When Cu4HgF12 [#71] is calculated with r2SCAN, the states at Fermi level with spin-orbit coupling is 0.09 per eV per atom. We ran r2SCAN on LaHfZrN3 [P21/m] and found that its states at Fermi level with spin-orbit coupling is 0.33 per eV per atom and its cohesive energy with spin-orbit coupling is 6.73 eV/atom. We ran r2SCAN on InGa2SnS6 [#15] and found that its states at Fermi level with spin-orbit coupling is 0.22 per eV per atom. We ran r2SCAN on TaNb11 [#71] and found that its states at Fermi level with spin-orbit coupling is 1.35 per eV per atom and its cohesive energy with spin-orbit coupling is 6.45 eV/atom. When Ti3Co2Au [#123] is calculated with r2SCAN, the states at Fermi level with spin-orbit coupling is 0.74 per eV per atom. We ran r2SCAN on EuCdPb [P63mc] and found that its states at Fermi level with spin-orbit coupling is 0.20 per eV per atom. When YTiIr [#129] is calculated with r2SCAN, the states at Fermi level with spin-orbit coupling is 1.16 per eV per atom and the cohesive energy with spin-orbit coupling is 5.83 eV/atom. We ran r2SCAN on LaPdPtSi [#129] and found that its states at Fermi level with spin-orbit coupling is 0.48 per eV per atom. We ran r2SCAN on Hf2MoPd [P4/mmm] and found that its states at Fermi level with spin-orbit coupling is 0.62 per eV per atom. When Ta2V3B2 [C2/m] is calculated with r2SCAN, the states at Fermi level with spin-orbit coupling is 0.66 per eV per atom and the cohesive energy with spin-orbit coupling is 6.44 eV/atom. We ran r2SCAN on Pd3GaSn2 [Cmcm] and found that its states at Fermi level with spin-orbit coupling is 0.35 per eV per atom. When Ta4Nb3Au2 [C2/m] is calculated with r2SCAN, the states at Fermi level with spin-orbit coupling is 0.86 per eV per atom.